We ran r2SCAN+rVV10 on KGeBr3 in Cmcm and found that its total magnetic moment is 0.00 μB/formula unit.
We ran GGA-PBE on TaV2MoO6 in R3 (remark: other calculations of this phase find no net moment) and found that its total magnetic moment is 3.10 μB/formula unit.
When KAlH4P4O14 in P-1 is calculated with r2SCAN+rVV10, the total magnetic moment is 0.00 μB/formula unit.
When YSc4Zn5 in P4/mmm is calculated with r²SCAN, the total magnetic moment is 0.00 μB/formula unit.